First-principles data

When Y4SiCBi in Cmcm, No. 63 is calculated with DFT (r2SCAN), the incompressibility is 74 GPa.
We ran DFT (r2SCAN) on ScRuRhGe in F-43m and found that its imaginary dielectric function ε2 (interband only) at 3 eV is 14 and its imaginary dielectric function ε2 (interband only) at 5 eV is 16.
We ran MS0 on a slab cut parallel to the (110) plane of PtZnIn (≈11 Å thick, In → Ga substitution at the outermost In sites) (remark: doubtful) and found that its electronic DOS in a window of about ±0.2 eV centered on the Fermi energy is 0.444 states/eV per atom.
When Mg2CdZnO4 in I-42m, No. 121 is calculated with r2SCAN shifted to the HSE06 gap, the long-wavelength refractive index is 1.84, the optical permittivity ε_opt is 3.38, the refractive index at 589 nm is 1.90, the birefringence in the long-wavelength limit is 0.000, the Δn at 589 nm is 0.010 and the Abbe's number is 15.
When Sc4Ir2PtZn in R-3m, No. 166 is calculated with DFT (r2SCAN), the σ_abs/V for a small spherical nanoparticle in water at λ = 400–700 nm is 22 μm²/μm³ and the σ_abs/V for a small spherical nanoparticle in water at λ = 700–1350 nm is 5.5 μm²/μm³.
We ran r2SCAN+rVV10 on SrCdAsF in P4/nmm, No. 129 and found that its total magnetic moment per atom is 0.0 μB/atom.
When the (010) surface of MnPt2Zn8 in Immm (7.0 Å film) is calculated with PBEsol+DMFT (remark: not the ground state), the maximum long-time d-shell magnetic moment in the paramagnetic phase is 3.448 Bohr magnetons and the maximum short-time (τ = 0) d-shell moment is 3.576 Bohr magnetons.
We ran SevenNet-0 (machine-learned potential) on Nb6NiGa in Pm-3, No. 200 and found that its G_VRH is 41.75 GPa, its modulus of elasticity (Hill average) is 115.5 GPa, its elastic constant C11 is 231.6 GPa, its elastic constant C12 is 132.4 GPa, its elastic constant C44 is 37.22 GPa and its Hill-averaged Poisson ratio is 0.384.
When N on O's site in rutile SnO2 in P42/mnm is calculated with PBE0, the metastable charge-state transition level (3+/2+) referenced to the VBM is 1.13 eV, the metastable charge-state transition level (2+/+) referenced to the VBM is 1.40 eV and the metastable charge-state transition level (+/0) referenced to the VBM is 0.70 eV.
We ran hybrid DFT (HSE06) on TbCuS2 in P21/c, No. 14 and found that its lattice contribution to the thermal conductivity at 300 K, maximum over all directions (Boltzmann transport, HSE06) is 2.15 W/(m K).
When Ag3Au4 in I4/mmm, No. 139 is calculated with DFT (r2SCAN), the calculated band gap Eg is 0.0 eV.
When Sr3Ga2SnSi in Imm2, No. 44 is calculated with DFT (r2SCAN), the lowest zone-centre optic mode frequency (negative when imaginary) is 58.70 1/cm.
We ran DFT (r2SCAN) on Ca2Pd6BiSb in C2/m, No. 12 and found that its Pd 4d orbital occupancy per atom is 9.5, its DOS-weighted average of E − EF over occupied Pd 4d states is -2.80 eV, its Bi 6s orbital occupancy per atom is 1.7, its DOS-weighted average of E − EF over occupied Bi 6s states is -11.63 eV, its Bi 6p orbital occupancy per atom is 3.6 and its DOS-weighted average of E − EF over occupied Bi 6p states is -3.39 eV.
When CaLaFeTiO6 in Pc is calculated with r2SCAN+U, the vibrational Helmholtz energy A_vib at 50 K is 61 meV/atom, the vibrational Helmholtz energy A_vib at 100 K is 59 meV/atom, the vibrational Helmholtz energy A_vib at 200 K is 50 meV/atom, the vibrational Helmholtz energy A_vib at 298 K is 33 meV/atom, the vibrational Helmholtz energy A_vib at 600 K is -56 meV/atom and the vibrational Helmholtz energy A_vib at 1000 K is -231 meV/atom.
We ran DFT (r2SCAN) on Ca6Pt2In in Immm, No. 71 and found that its spin contribution to the total magnetic moment with SOC is 0.71 μB per formula unit.
We ran r2SCAN+rVV10 on C17H17N3O2S in P21 and found that its average Bader volume of C is 11.1 Å^3, its average Bader volume of H is 6.7 Å^3, its average Bader volume of O is 18.4 Å^3, its average Bader volume of N is 14.5 Å^3 and its average Bader volume of S is 7.0 Å^3.
We ran DFT (r2SCAN) on LiGaSi2O6 clinopyroxene in C2/c, No. 15 and found that its electron Fröhlich parameter αe is 2.12, its electron polaron binding energy is 171 meV, its electron polaron mass is 0.69 m_e, its Fröhlich coupling constant α for holes is 6.56 and its average LO phonon energy is 78 meV.
We ran DFT (r2SCAN) on LuTl3 in Pm-3m, No. 221 and found that its electronic density of states at the Fermi level N(EF) is 0.48 per eV per atom.
When WPt2 in Immm, No. 71 (-0.75% uniaxial deformation along [100]) is calculated with SCAN+rVV10, the calculated band gap Eg is 0.0 eV.
When NiTi(PO4)2 in P21/m, No. 11 is calculated with hybrid DFT (HSE06), the calculated lowest direct bandgap is 4.18 eV.
When Pd2AgB in R3m, No. 160 is calculated with DFT (r2SCAN), the Fermi-level DOS projected onto Pd 4d orbitals (per eV per Pd atom) is 0.13, the Fermi-level DOS projected onto Ag 4d orbitals (per eV per Ag atom) is 0.039 and the Fermi-level DOS projected onto B 2p orbitals (per eV per B atom) is 0.25.
We ran DFT (r2SCAN) on the c-BN(001)–Sc3Si5 interface and found that its interface energy per unit area is 2.78 J m-2.
We ran DFT (r2SCAN) on Zr5Zn2Bi in I4/mcm, No. 140 and found that its magnetisation μ0M is 0.30 T and its spin polarization ratio at the Fermi level is -13 %.
When SnSiO4 in I-4, No. 82 (2.5 GPa) is calculated with hybrid DFT (HSE06), the calculated minimum direct band gap is 5.617 eV.
When a substitutional N impurity at the O site in barite (barium sulfate) (4c site (0.41, 0.25, 0.89)) is calculated with r2SCAN with HSE06 band edges, the ZPL of the conduction-band-to-defect transition (initial charge state 0) is 5.15 eV, the lattice relaxation energy for electron capture by the 0 charge state is 1.71 eV, the average phonon energy for electron capture in charge state 0 is 81 meV, the peak emission energy Eem for electron capture at charge 0 (if radiative) is 3.44 eV and the emission FWHM at 300 K for electron capture in charge state 0 is 0.92 eV.
We ran DFT (r2SCAN) on Pt5Cu in P4/mmm and found that its elastic constant C33 is 299.3 GPa, its elastic constant C44 is 64.29 GPa, its Hill-averaged Poisson ratio is 0.389, its polycrystalline longitudinal sound velocity is 4.120 km s⁻¹, its vt (polycrystal) is 1.753 km s⁻¹ and its Debye temperature from elastic wave velocities is 241.0 K.
When antiperovskite Pr3InN in Pm-3m is calculated with r2SCAN+rVV10, the formation enthalpy is -1.0 eV/atom.
We ran DFT (r2SCAN) on Hf4MnIr2 in R-3m and found that its intensity reflection coefficient at 450 nm is 49 %, its intensity reflection coefficient at 550 nm is 49 %, its intensity reflection coefficient at 633 nm is 45 % and its intensity reflection coefficient at 650 nm is 45 %.
We ran DFT (r2SCAN) on Y2Sc3S7 in C2/m, No. 12 and found that its position of the reflectivity dip is 700 nm and its minimum reflectance of the dip is 14 %.
We ran r2SCAN+rVV10 on a (102)-oriented ScGe2VSe6 surface in F222, No. 22 and found that its surface energy γ is 0.4 J m-2.
When a sheet of CrSeBr in Pmmn (2 layers) is calculated with rVV10, the energy of cleavage is 0.3 J m-2.
When a (011)-oriented Y2Ge3 surface in Immm, No. 71 (terminated by a half layer of Ge, with Y beneath) is calculated with DFT (r2SCAN), the shift of the outer Ge atoms toward the vacuum, relative to the slab midplane is -0.63 Å.